Calculated properties

formula & space group & method & result \\
\hline
Sr$_{6}$Sb$_{3}$As & P2$_{1}$/c & r2SCAN+rVV10 & average Bader charge of Sr 1.40 e; average Bader charge of Sb -2.09 e; average Bader charge of As -2.11 e \\
N$_{2}$TeS$_{2}$ & C2/m & r2SCAN+rVV10 & energy above hull (E$_{hull}$) 68 meV/atom; cohesion energy 3.60 eV/atom; ρ 3.10 g/cm^3; DFT+SOC formation energy 0.058 eV/atom \\